{"compound": "cubic YNiRhSn", "space_group": "F-43m, cubic", "method": "r²SCAN", "bare Drude plasma energy [eV]": 3.23, "minimum principal-axis bare plasma energy ħω_p,min [eV]": 3.00, "ħω of the lowest plasmon [eV]": 14.17, "solar-weighted absorptance of an optically thick sample [%]": 46, "daylight transmittance of a 10 nm film [%]": 29, "average interband ε₂ between 800 and 2500 nm": 28}
{"compound": "rhombohedral Ti8C3ON3", "space_group": "R-3m, rhombohedral", "method": "r²SCAN", "principal component of the electric field gradient at the carbon site [×10²¹ V/m²]": 0.25, "C-site field-gradient asymmetry parameter": 0.56, "principal component of the electric field gradient at the oxygen site [×10²¹ V/m²]": 0.59, "O-site field-gradient asymmetry parameter": 0.00, "modulus of the oxygen nuclear quadrupole coupling e²Qq/h [MHz]": 0.363, "O NQR frequency ν_NQR (highest line) [MHz]": 0.109}
{"compound": "tetragonal Sr2YbCu2O4Cl2", "space_group": "I4/mmm, tetragonal", "method": "r2SCAN+U", "partial DOS of Sr 4d states at E_F per eV and Sr atom": 0.012, "partial DOS of Yb 5d states at E_F per eV and Yb atom": 0.004, "partial DOS of Yb 4f states at E_F per eV and Yb atom": 4.72, "partial DOS of Cu 3d states at E_F per eV and Cu atom": 0.20, "partial DOS of O 2p states at E_F per eV and O atom": 0.11, "partial DOS of Cl 3p states at E_F per eV and Cl atom": 0.001}
{"compound": "rhombohedral MgWF6", "space_group": "R-3, rhombohedral", "method": "r2SCAN+U", "bulk modulus B [GPa]": 22}
{"compound": "triclinic Y2As4O9", "space_group": "P-1, triclinic", "method": "r²SCAN", "frequency of the highest polar LO mode [1/cm]": 857}
{"compound": "MoSSe monolayer (Se side down) supported on Pd(100)", "method": "r2SCAN+rVV10", "ideal work of separation (unrelaxed) [J/m2]": 1.488, "vertical separation d_z at the interface [Å]": 2.375, "WF of the contact [eV]": 5.165, "vacuum level shift on adding the 2D layer [eV]": 0.290}
{"compound": "CrBrCl2", "space_group": "C2/m", "method": "r2SCAN+U+rVV10", "opposite-spin valence band edge below the VBM [eV]": 0.50, "spin splitting between the conduction band edges [eV]": 1.08}
{"compound": "orthorhombic MgMnV(BO3)2", "space_group": "Pnn2, orthorhombic", "method": "HSE", "theoretical minimum direct band gap [eV]": 3.49}